Crystal  Symmetry  Functional  Result
Zn3GaN3  Pca21, #29  r²SCAN  unit-cell volume 350.8 Å³; number of formula units Z 4
Ba3Al2SiO8  P3m1, #156  r²SCAN  volume of the unit cell 193.9 Å³; number of formula units Z 1